Calculated properties

r2SCAN+rVV10 run on Pb(OH)4 (Fdd2) finished: net magnetic moment = 0.00 μB per atom